According to HSE, Fe3Si in Fm-3m (remark: in its own antiferromagnetic order) has a total magnetic moment of 0.00 μB/formula unit. According to r²SCAN+rVV10, MgAl2H8 in P2 has a total magnetic moment of 0.00 μB per formula unit. According to GGA-PBEsol, Co7Rh in Amm2 (remark: another spin order may be lower) has a net magnetic moment of 11.63 μB/formula unit. At the rev-vdW-DF2 level, AuKTe in Cmcm shows a magnetic moment of 0.00 μB per formula unit. According to r²SCAN, LaIrSi-type AsBaPt has a magnetic moment of 0.00 μB per formula unit. At the r²SCAN level, Co6GeSi in I41/amd shows a total spin moment of 8.83 μB per formula unit. At the HSEsol level, Br2HfI in C2/m shows a total spin moment of 0.00 μB/formula unit. At the B3LYP level, C15 LaRu2 in Fd-3m shows a total magnetic moment per formula unit of 0.25 Bohr magnetons. At the GGA-PBEsol level, Ba3Cu6In2O5Sc2 in Pmm2 shows a total spin moment of 0.00 μB/formula unit. At the r²SCAN level, Hg3La2 in I4/mmm (remark: the magnetic order is undecided) shows a total spin moment of 0.29 μB/formula unit. At the r²SCAN+rVV10 level, CdHg3Se in P4/nmm shows a total spin moment per formula unit of 0.00 μB. At the r²SCAN+rVV10 level, Ca2MgSe2Te in Immm shows a magnetic moment per formula unit of 0.00 μB. At the r²SCAN level, Cr2F5 in C2/c shows a total magnetic moment per formula unit of 0.00 μB. At the r²SCAN+rVV10 level, BaCdLa2Se5 in I4/mcm shows a total magnetic moment of 0.00 μB per formula unit. According to r²SCAN+rVV10, CuFrSe3U in Cmcm has a net magnetic moment of 2.00 μB/formula unit. According to WC, EuSi2 in P4132 (remark: another spin order may be lower) has a total magnetic moment per formula unit of 6.97 μB.